crystal & space group & theory & MLIP-relaxed volume (no DFT relaxation) [Å^3/atom] & MLFF formation energy E_form of the MLFF-optimised structure without DFT re-optimisation [eV/atom] & energy relative to competing phases from a machine-learning potential, on a geometry optimized with the potential but not with DFT [meV/atom] \\
\hline
SiONH & R3 & a learned potential, on a structure that the potential relaxed and DFT didn't & 13.53 & -1.625 & 46 \\
Ti₂Cu₂N & P3̄m1 & a learned potential, on a structure that the potential relaxed and DFT didn't & 12.48 & -0.664 & 136 \\
LiCuMnSiO4 & I-4 & a learned potential, on a structure that the potential relaxed and DFT didn't & 10.91 & -2.266 & 65 \\
Ir4GaSi3 & R3 & a learned potential, on a structure that the potential relaxed and DFT didn't & 13.32 & -0.525 & 99 \\